Calculated properties

Within r2SCAN+rVV10, YInHfTe₅ (P2₁/m) is found to have a conventional cell volume of 1673 Å³ and a number of formula units Z of 6.